| Crystal | Symmetry | Method | Theoretical band gap [eV] | experimental value |
|---|---|---|---|---|
| orthorhombic NiFeRh₄Zr₂ | #65 | r2SCAN meta-GGA | 0.00 | - |
| SrCrO4 | P21/c | MS2 | 3.10 | band gap 2.44 eV |
| monoclinic C₁₄H₁₈Ag₂Cl₄N₂ | #12 | HSE06+D3(BJ) | 1.28 | - |
| orthorhombic ZnHgS₂ | #33 | HSE06 hybrid DFT | 1.72 | - |